When ScHfNi10 intermetallic [Pmmm, no. 47] is calculated with r2SCAN, the total spin mag. moment incl. SO coupling is 3.39 μB per formula unit.
When Sc2Bi intermetallic [P4/nmm, no. 129] is calculated with r2SCAN, the total spin mag. moment incl. SO coupling is 0.43 μB per formula unit.
When La8CoAu2 intermetallic [C2/m, no. 12] is calculated with r2SCAN, the total spin mag. moment incl. SO coupling is 1.40 μB per formula unit.
When MgPt3(SO4)6 [R3, no. 146] is calculated with r2SCAN, the total spin mag. moment incl. SO coupling is 1.92 μB per formula unit.
We ran r2SCAN on Fe3PtAs4 [Pm] and found that its total spin mag. moment incl. SO coupling is 2.16 μB per formula unit.
We ran r2SCAN on Ca3La2Sb3O14 [C2/m, no. 12] and found that its total spin mag. moment incl. SO coupling is 0.99 μB per formula unit.
When the yttrium iridium sulfide Y7IrS5 [Cmc21, no. 36] is calculated with r2SCAN, the total spin mag. moment incl. SO coupling is 0.34 μB per formula unit.
We ran r2SCAN on Rh6PdPt5 [Immm] and found that its total spin mag. moment incl. SO coupling is 0.00 μB per formula unit.